Computed values

We ran r2SCAN+rVV10 on orthorhombic InF (Pnma) and found that its imaginary dielectric function ε_2 (interband only) at 0.5 eV is 0.42, its imaginary dielectric function ε_2 (interband only) at 0.75 eV is 0.01, its imaginary dielectric function ε_2 (interband only) at 1 eV is 0.04, its imaginary dielectric function ε_2 (interband only) at 1.25 eV is 1.7, its imaginary dielectric function ε_2 (interband only) at 1.5 eV is 3.9 and its imaginary dielectric function ε_2 (interband only) at 2 eV is 5.1.

When CoAg3Al6 (P3m1) is calculated with DFT-r2SCAN, the C11 is 189 GPa, the C12 is 84.5 GPa, the C13 is 54.6 GPa, the C33 is 239 GPa, the C44 is 55.6 GPa and the C14 is 9.9 GPa.